CeO₆Th₂ (space group I4/mmm)
functional: DFT (r2SCAN)
magnetic moment: 0.00 μB/formula unit